Calculated properties

## zinc germanium diarsenide (No. 33)
HISS results
cell volume: 357.2 Å³
number of atoms in the cell: 16

## Ta3Mo5 (C2)
PET-OMAD-S (machine-learned potential) results
conventional cell volume: 257.5 Å³
number of atoms in the cell: 16